Simulation summary

Within DFT-PBEsol, Ga7AlN4P4 (P3m1) is found to have an average volume per atom of 15.5 Å3/atom.

CdBeSSe (P3m1) was studied in r2SCAN+D3(BJ), where its average volume per atom equals 20.8 Å3/atom.

Within HSEsol, Ga₈W (I4/mmm) is found to have an average volume per atom of 16.1 Å3/atom.

Within DFT-r2SCAN, olivine-type Ca₂S₄Sn is found to have an average volume per atom of 26.8 Å3/atom.

Within DFT-HSE06, W2Al (I4/mcm) is found to have an average volume per atom of 15.2 Å3/atom.

GaPtTa₆ (Pm3̄) was studied in PET-OMAD-S (machine-learned potential), where its average volume per atom equals 16.8 Å3/atom.

Hf2ZrS4Te2 (P3m1) was studied in rVV10, where its average volume per atom equals 25.5 Å3/atom.

Within r2SCAN+U+rVV10, FeScSb2O6 (P21/c) is found to have an average volume per atom of 13.9 Å3/atom.

Within PET-OMAD-S (machine-learned potential), Au₂MgY (P4/mmm) is found to have an average volume per atom of 19.9 Å3/atom.

La₂Na₂SSe₃ (P3m1) was studied in OFR2, where its average volume per atom equals 27.4 Å3/atom.

Ca₂GaIr (R3m) was studied in r2SCAN+rVV10, where its average volume per atom equals 28.1 Å3/atom.

Within DFT-r2SCAN, Sn₄TaTi (I4/mcm) is found to have an average volume per atom of 22.5 Å3/atom.